First-principles data

[DFT-PBE] HfO8W3 in P2/m: volume of the conventional unit cell = 141.0 Å³, number of atoms in the cell = 12